CsAu₃S₂ (No. 164), hole carriers | r²SCAN + SOC | (S²σ/τ)_max at room temperature: 7.8 ×10¹⁰ W/(m K² s) | (S²σ/τ)_max at T = 600 K: 21 ×10¹⁰ W/(m K² s) | (S²σ/τ)_max at T = 900 K: 36 ×10¹⁰ W/(m K² s)
hexagonal Na₃Bi (No. 194), CB electrons | HSE06 + SOC | (S²σ/τ)_max at room temperature: 0.97 ×10¹⁰ W/(m K² s) | (S²σ/τ)_max at T = 600 K: 2.5 ×10¹⁰ W/(m K² s) | (S²σ/τ)_max at T = 900 K: 4.9 ×10¹⁰ W/(m K² s)
SrLa2O4 (Fd-3m), electrons | HSE06 + SOC | (S²σ/τ)_max at room temperature: 6.9 ×10¹⁰ W/(m K² s) | (S²σ/τ)_max at T = 600 K: 23 ×10¹⁰ W/(m K² s) | (S²σ/τ)_max at T = 900 K: 44 ×10¹⁰ W/(m K² s)
Ga2Te3 (Imm2), electrons | r²SCAN + SOC (remark: The undoped crystal's own electrons and holes change the coefficient by 10 μV/K or more up to 10¹⁸ per cm³ at 600 K and up to 10¹⁹ at 900 K, and the second set's often at heavier doping and lower temperature too. Those values hang on the gap, and on giving electrons and holes the same relaxation time. r2SCAN usually makes a gap too narrow. HSE06 gives these bands a gap of 0.92 eV) | (S²σ/τ)_max at room temperature: 15 ×10¹⁰ W/(m K² s) | (S²σ/τ)_max at T = 600 K: 49 ×10¹⁰ W/(m K² s) | (S²σ/τ)_max at T = 900 K: 88 ×10¹⁰ W/(m K² s)